Computed values

Q: What does PBEsol give for La₅Zn₃ (space group No. 193)?
A: The cell volume is 452.3 Å³, the number of formula units Z is 2 and the volume per atom is 28.27 Å³.

Q: What does r2SCAN give for SrMg5 (space group P6/mmm)?
A: The cell volume is 167.3 Å³, the number of atoms in the cell is 6 and the volume per atom is 27.89 Å³.

Task: estimate the r2SCAN result for EuCd (space group No. 221).
Answer: cell volume (Z = 1) 59.64 Å³

Q: What does PBEsol give for KCuO (space group No. 139)?
A: The cell volume (24 atoms) is 464.6 Å³ and the volume per atom is 19.36 Å³.

Task: estimate the r2SCAN result for Ca₂VO₃ (space group No. 164).
Answer: cell volume (Z = 1) 73.02 Å³ and volume per atom 12.17 Å³

Task: estimate the PET-OMat-S (machine-learned potential) result for ordered Ge₁.₅Si₁.₅N₄ (space group No. 166).
Answer: cell volume (hexagonal axes, 42 atoms) 390.9 Å³

Task: estimate the r2SCAN result for BaMg11Al (space group C2/m).
Answer: cell volume 640.6 Å³ and number of atoms in the cell 26

Task: estimate the HSE06 result for PtAl5 (space group I4/mcm).
Answer: cell volume (24 atoms) 403.4 Å³

Task: estimate the rev-vdW-DF2 result for PbTeI6 (space group P312).
Answer: cell volume 344.6 Å³ and number of atoms in the cell 8

Task: estimate the AM05 result for TiNiCuSi₂ (space group No. 119).
Answer: cell volume 128.6 Å³ and number of formula units Z 2

Task: estimate the HSE06 result for Bi2CN2O2 (space group P-3m1).
Answer: cell volume (Z = 1) 108.9 Å³

Q: What does PBEsol give for cadmium orthosilicate (Cd₂SiO₄) (space group No. 227)?
A: The cell volume is 660.6 Å³, the number of formula units Z is 8 and the volume per atom is 11.80 Å³.

Task: estimate the HSE06 result for Mg₄SiS₆ (space group No. 9).
Answer: cell volume 952.2 Å³, number of atoms in the cell 44 and volume per atom 21.64 Å³

Task: estimate the HSE06 result for BaGd₂O₃ (space group No. 12).
Answer: cell volume 195.9 Å³ and number of atoms in the cell 12

Q: What does PET-MAD (a learned potential that was trained on r2SCAN), at its own relaxed structure and not DFT's give for Mg2Si (space group Fm-3m)?
A: The cell volume is 253.7 Å³, the number of atoms in the cell is 12 and the volume per atom is 21.14 Å³.

Task: estimate the r2SCAN result for KBaB₅O₉ (space group No. 14).
Answer: cell volume 796.8 Å³, number of atoms in the cell 64 and volume per atom 12.45 Å³